DFT results

compound  symmetry  method  remark  result
pyrochlore Y$_2$Ru$_2$O$_7$  -  HSE  doubtful: the run may have ended in a false, metastable or unconverged electronic or spin state  net magnetic moment 0.21 μB per formula unit
RbTlSn$_2$Se$_6$  P1, #1  r²SCAN  -  net moment per formula unit 0.00 μB
RbLa$_2$C$_6$O$_6$N$_6$Cl  P6$_3$/m, #176  r2SCAN+rVV10  -  magnetic moment 0.00 μB/formula unit
TiTa$_2$MoO$_6$  R3, #146  MS-PBEl  another spin order may be lower  total spin moment 2.01 μB per formula unit
lacunar spinel GaV$_4$S$_8$  F$\bar{4}$3m, #216  LDA  -  magnetic moment 0.00 μB/formula unit
Ba$_3$SnS$_4$  R3m, #160  r2SCAN+rVV10  -  total spin moment per formula unit 0.00 μB
K2BeF4  Fddd  r²SCAN  -  magnetic moment 0.00 μB per formula unit
DyCo2Ge2 (dysprosium cobalt germanide)  I4/mmm  HSEsol  other calculations of this phase find no net moment  total spin moment per formula unit 5.07 μB
Ti$_2$TcPt  Fm$\bar{3}$m, #225  GGA-PBEsol  -  net moment 0.00 μB per formula unit
Sc$_5$Se$_5$S$_2$  C2/m, #12  r2SCAN+rVV10  -  magnetic moment 0.00 μB per formula unit
V$_2$Co$_4$PtGeSi$_4$  I4mm, #107  MS1  another spin order may be lower  total spin moment 3.15 μB per formula unit
Lu3MgAs3Te  P4/nmm  r2SCAN+rVV10  -  total spin moment 0.00 μB/formula unit